First-principles data

SrPt2SnAs (P21/m)
functional: PET-OMAD-S (machine-learned potential)
lowest optical-branch frequency at the BZ center (negative for an imaginary mode): 42.40 cm⁻¹

Na2PtS2 (Immm, No. 71)
functional: PET-OMAD-S+D3(BJ) (machine-learned potential)
lowest optical-branch frequency at the BZ center (negative for an imaginary mode): 96.39 cm⁻¹

TaO2H (R3m)
functional: r2SCAN+D3(BJ)
lowest optical-branch frequency at the BZ center (negative for an imaginary mode): 387.3 cm⁻¹

In4AlAsSb4 (R3m)
functional: GGA-PBEsol
lowest optical-branch frequency at the BZ center (negative for an imaginary mode): 26.12 cm⁻¹
directionally averaged lattice thermal conductivity κ_L at room temperature: 9.018 W/(m K)
κ_L perpendicular to c at room temperature: 9.931 W/(m K)
orientation-averaged phonon thermal conductivity at room temperature for isotopically pure material: 9.062 W/(m K)